Calculated properties

* orthorhombic BaPdScS3 in Cmcm, no. 63: r2SCAN absorption of a small sphere in water (400 to 700 nm) 9.0 μm²/μm³, absorption of a small sphere in water (700 to 1350 nm) 8.0 μm²/μm³
* YVO4 in I41/amd: r2SCAN with HSE06 band edges (remark: only lower bounds) n type limit below conduction band -0.96 eV
* orthorhombic BaSrPt2Ge6 in Amm2, no. 38: r2SCAN+rVV10 (remark: doubtful: it includes the strain energy of another functional's geometry) formation energy -0.69 eV per atom
* trigonal KBiMgCl6 in P-31c, no. 163: HSE06 computed least direct gap 5.13 eV
* orthorhombic Y3Mg4Ni4 in Immm, no. 71: r2SCAN field gradient Vzz (Mg) -0.89 ×10²¹ V/m², field gradient's asymmetry (Mg) 0.43, quadrupole coupling size (Mg) 4.26 MHz, highest NQR line (Mg) 1.24 MHz
* cotunnite-type barium hydride: r2SCAN formation energy -0.64 eV per atom [experiment: formation enthalpy -40.9 kcal/mol (298 K)]
* tetragonal Sr2ZnIrO6 in I4/m, no. 87: r2SCAN energy above hull 0.0 meV/atom, cohesive energy 4.93 eV/atom, density 7.11 g/cm³, formation energy with spin-orbit coupling -2.017 eV/atom
* tetragonal Ag2InAlSe4 in I-4, no. 82, at 300 K: r2SCAN+rVV10 lattice thermal conductivity 0.50 W/(m K), isotopically pure lattice thermal conductivity 0.50 W/(m K), lattice thermal conductivity in 100 nm grains 0.46 W/(m K), lattice thermal diffusivity 0.33 mm²/s, isochoric heat capacity 1.51 MJ/(m³ K), heat capacity weighted anharmonic linewidth percent of frequency 6.0
* orthorhombic CaU(PO4)2 in Pnma, no. 62: r2SCAN+U nearest neighbours (P–O) 1.54 Å, nearest neighbours (U–O) 2.31 Å, nearest neighbours (Ca–O) 2.34 Å
* rhombohedral Li7NbO6 in R3, no. 146, self-trapped hole polaron: r2SCAN (remark: The perfect crystal gains by a distortion that a defect or a carrier set off in another calculation, so it is probably unstable at 0 K, and these numbers are for the undistorted form) trapping energy 0.87 eV, level above valence band 2.35 eV, distortion energy 1.48 eV, hopping barrier 0.48 eV
* monoclinic Ag2Al2Se3S in C2, no. 5, V_Se center, site 2a at 0 0.71 0: r2SCAN with HSE06 band edges transition level above valence band (+2/0) 0.81 eV, transition level below conduction band (+2/0) 1.69 eV, transition level above valence band (0/-1) 2.08 eV, transition level below conduction band (0/-1) 0.42 eV
* hexagonal Sc3CoIr2Sn3 in P-62m, no. 189: r2SCAN elastic constant (C11) 251 GPa, elastic constant (C12) 105 GPa, elastic constant (C13) 93.8 GPa, elastic constant (C33) 174 GPa, elastic constant (C44) 86.9 GPa
* monoclinic Sn3Se2S2 in C2/m, no. 12: r2SCAN+rVV10 computed least direct gap 0.98 eV, computed band gap with spin-orbit coupling 0.59 eV
* Pd13Te2 in C2/m, (11-1) surface: r2SCAN surface energy 1.30 J/m²
* hexagonal Ca3(BO3)P in P6_3/mmc, no. 194: HSE06 electronic permittivity 4.42, refractive index 2.10, birefringence 0.132, reflectance below the gap 0.126, electronic polarisability 16.7 Å³ per formula unit
* Pd3Hg in I4/mmm, on the lattice of Pd3In: r2SCAN lowest optical phonon at the zone centre (negative if imaginary) 119.9 cm⁻¹